DFT (r2SCAN) run on Ca6ZnGa5 (space group Cmmm) finished: bulk elastic modulus = 42 GPa
PET-OMAD-S (machine-learned potential) run on In₃Al₅P₆As₂ (space group R3m) finished: bulk elastic modulus = 71 GPa
PET-OMat-S (machine-learned potential) run on CuGePAs (space group R3m) finished: bulk elastic modulus = 71 GPa
DFT (r2SCAN) run on Zr3WN6 (space group Ia-3) finished: bulk elastic modulus = 235 GPa